Computed values

| crystal | space group | functional | result |
|---|---|---|---|
| Eu2HfO4 | P21/c | r²SCAN | volume of the unit cell (14 atoms) 209.9 Å³ |
| Ag₂SrSiS₄ | #23 | r2SCAN+rVV10 | volume of the unit cell 345.0 Å³; number of formula units Z 2; volume per atom 21.56 Å³ |